DFT results

Compound	Symmetry	Functional	Result
HfTiC2	Pmmn	DFT (PBE)	unit cell volume 91.79 Å³; number of atoms in the cell 8
ZnHgSeTe	Cc	r2SCAN meta-GGA	unit cell volume 459.7 Å³; number of formula units Z 4
tricalcium diantimonide (Ca3Sb2)	P-3m1	DFT-LDA	unit cell volume (5 atoms) 153.2 Å³; volume per atom 30.64 Å³
RuNbHfN3	P312	HISS	unit cell volume 128.3 Å³; number of atoms in the cell 12; volume per atom 10.69 Å³
BiSbSeTe2	C2/m	PBE+D3(BJ)	unit cell volume (Z = 4) 614.3 Å³
AlRhNbLi	F-43m	MACE-MPA-0 (machine-learned potential)	unit cell volume (Z = 4) 231.9 Å³
SnGeSi8C10	P1	PET-MAD-S 1.6 (machine-learned potential)	unit cell volume 220.5 Å³; number of atoms in the cell 20
Pd3PbO4	Imma	HSEsol	unit cell volume 421.4 Å³; number of atoms in the cell 32; volume per atom 13.17 Å³